Q: What does r²SCAN give for Zn2(BO3)(OH) (space group P21)?
A: The vibrational contribution to the entropy at 50 K is 12.8 J/(mol K), the vibrational contribution to the entropy at 100 K is 41.6 J/(mol K), the vibrational contribution to the entropy at 200 K is 95.2 J/(mol K), the vibrational contribution to the entropy at 298 K is 140.0 J/(mol K), the vibrational contribution to the entropy at 600 K is 242.4 J/(mol K) and the vibrational contribution to the entropy at 1000 K is 331.2 J/(mol K).

Q: What does r²SCAN give for Ti6TaIn5 (space group Cmmm)?
A: The energy above hull (E_hull) is 41 meV atom⁻¹, the crystal binding energy relative to isolated atoms is 4.20 eV/atom, the density of states at the Fermi energy is 0.52 per eV per atom, the unrenormalised electronic heat capacity coefficient is 14.6 mJ/(mol K²), the D_calc is 7.59 g/cc and the ΔH_f (incl. SOC) is -0.199 eV/atom.

Task: estimate the PBEsol+DMFT result for Sc4Ru3Si (space group P4/mmm).
Answer: electronic specific heat coefficient 11.072 mJ/(mol K²)

Q: What does r²SCAN give for AuSnP2 (space group C2/m)?
A: The energy above hull (E_hull) is 30 meV atom⁻¹, the crystal binding energy relative to isolated atoms is 3.46 eV/atom, the density of states at the Fermi energy is 0.24 per eV per atom, the unrenormalised electronic heat capacity coefficient is 2.28 mJ/(mol K²), the D_calc is 7.50 g/cc and the ΔH_f (incl. SOC) is -0.098 eV/atom.